Simulation summary

At the G0W0+BSE level, CsZn2BO3Cl2 (R32, rhombohedral) shows a ground-state direct-exciton binding energy of 1.095 eV, a lowest optically allowed excitonic transition energy of 6.197 eV and a n at 589 nm including e–h interaction of 1.601. At the DFT (PBEsol) level, SrNiRuGe$_{2}$ (No. 119) (-3% biaxial strain in the (001) plane) shows a lowest optical-branch frequency at the BZ center (negative for an imaginary mode) of 136.3 1/cm. At the TM level, NiTeO4 (P21/c) shows a largest atomic spin magnetic moment of 1.607 Bohr magnetons. According to HSE12s, NbNiSn (No. 216) (at 4.5 GPa) has a lowest optical-branch frequency at the BZ center (negative for an imaginary mode) of 211.7 1/cm. At the r2SCAN+rVV10 level, Ba$_{3}$Al$_{2}$Bi$_{4}$ (No. 15) shows an elastic constant C$_{46}$ of -1.2 GPa. At the PBEsol+D3(BJ) level, CuSnBi (No. 216) (at 1.5 GPa) shows a lowest optical-branch frequency at the BZ center (negative for an imaginary mode) of 104.2 1/cm. At the r2SCAN+U level, a (001)-oriented MgFeAlO$_{4}$ surface (No. 91) (half a layer of Mg termination above O) shows a position of filled surface states above the valence band edge of 0.37 eV and a tensile surface stress τ averaged over in-plane directions of 1.6 N/m. At the DFT (r2SCAN) level, ordered Ba$_{1.5}$Sr$_{1.5}$Ge$_{2}$ (No. 38) shows a density of electronic states at ε$_{F}$ of 0.84 per eV per atom. According to r2SCAN+rVV10, a-Bi$_{2}$O$_{3}$–Ta$_{2}$O$_{5}$–WO$_{3}$ (57.5 mol% Bi$_{2}$O$_{3}$, 19.5 mol% Ta$_{2}$O$_{5}$, 23 mol% WO$_{3}$) (remark: a learned potential made the glass) has a mass density (ρ) of 8.277 g/cc, a Young's modulus E of 52.224 GPa, a mean number of nearest neighbours around a cation of 5.609, a bond length averaged over all bonds of 2.194 angstrom and an E$_{form}$ of -1.976 eV atom⁻¹. At the DFT (r2SCAN) level, Sc$_{6}$Rh$_{2}$In (No. 71) shows a logarithmic volume derivative of the magnetic moment of -2.21 and a bulk modulus B of 81.5 GPa. At the hybrid DFT (HSE06) level, an interstitial hydrogen atom next to a vacancy on the oxygen sublattice in bixbyite In$_{2}$O$_{3}$ (remark: the atom fills the vacancy; shallow levels aren't counted) shows a minimum stable charge of 1 e. According to DFT (r2SCAN), AuP (No. 74) (at 600 K) has a grain-interior phonon thermal conductivity parallel to a at 100 nm grain size of 4.4 W m⁻¹ K⁻¹, a phonon thermal conductivity in the b direction inside one 100 nm grain of 5.8 W m⁻¹ K⁻¹ and a lattice thermal conductivity along the c axis within a single 100 nm grain of 1.9 W m⁻¹ K⁻¹. According to DFT (r2SCAN), Rb$_{2}$Cu$_{2}$SnTe$_{4}$ (No. 15) has a calculated density of 5.13 g/cc, an energy above the convex hull of competing phases of 29 meV/atom and an E$_{coh}$ per atom of 2.98 eV atom⁻¹. According to r2SCAN+rVV10, a-Al$_{2}$O$_{3}$–B$_{2}$O$_{3}$–SiO$_{2}$ (28.5 mol% Al$_{2}$O$_{3}$, 25.4 mol% B$_{2}$O$_{3}$, 46.2 mol% SiO$_{2}$) (remark: a learned potential made the glass) has a mass density (ρ) of 2.338 g/cc, a Young's modulus E of 66.424 GPa, a mean number of nearest neighbours around a cation of 3.830, a bond length averaged over all bonds of 1.628 angstrom and an E$_{form}$ of -2.876 eV atom⁻¹. According to PET-OMat-S+D3(BJ) (machine-learned potential), Sc$_{4}$C$_{3}$ (No. 220) has a volume of 13.0 A^3/atom. At the r2SCAN+SOC level, electrons in CeHf7O16 (P-1) (remark: The electrons are so heavy that they may hop rather than move in bands, which the calculation assumes) shows a thermopower at 900 K for a doping level of 1e+18 cm⁻³ of -782 uV/K, a thermopower at 900 K for a doping level of 1e+19 cm⁻³ of -584 uV/K, a thermopower at 900 K for a doping level of 1e+20 cm⁻³ of -385 uV/K and a thermopower at 900 K for a doping level of 1e+21 cm⁻³ of -181 uV/K. At the DFT (r2SCAN) level, ScIr2Si2 (P4/nmm) shows a dip position in the reflection spectrum of 470 nm and a reflectance at the dip minimum of 44 %. According to DFT (r2SCAN), a (0001)-oriented Co$_{2}$AlSi$_{2}$ surface (No. 164) (no spin) has a workfunction of 5.07 eV. According to DFT (r2SCAN), ordered In$_{0.5}$Ga$_{1.5}$O$_{3}$ (No. 8) (at 300 K) has a median speed of the phonons responsible for heat conduction along the hardest heat-flow direction of 1.6 km s⁻¹ and a τ$_{median}$ of heat carriers along the axis of smallest κ of 5.6 ps. According to r2SCAN+rVV10, C$_{8}$H$_{24}$As$_{6}$BiN$_{2}$RbS$_{12}$ (No. 148) has an average on-site force constant of S of 112 N/m. According to r2SCAN+rVV10, IrIn$_{4}$S$_{2}$ (No. 12) has an orbital-resolved DOS at E$_{F}$ for Ir 5d (eV⁻¹ per Ir atom) of 0.34, an orbital-resolved DOS at E$_{F}$ for In 5s (eV⁻¹ per In atom) of 0.056, an orbital-resolved DOS at E$_{F}$ for In 5p (eV⁻¹ per In atom) of 0.081 and an orbital-resolved DOS at E$_{F}$ for S 3p (eV⁻¹ per S atom) of 0.040. At the r2SCAN+U level, Fe5P6TeO24 (P1) shows a logarithmic volume derivative of the magnetic moment of 0.00 and a bulk modulus B of 110 GPa. At the DFT (r2SCAN) level, PdAu6In (P-6m2) shows a mean atoms-in-molecules (AIM) basin volume for Pd of 15.8 Å3, a mean atoms-in-molecules (AIM) basin volume for Au of 18.3 Å3 and a mean atoms-in-molecules (AIM) basin volume for In of 14.7 Å3. At the DFT (r2SCAN) level, Y$_{2}$MnAuC (No. 123) shows a density of electronic states at ε$_{F}$ of 0.37 per eV per atom.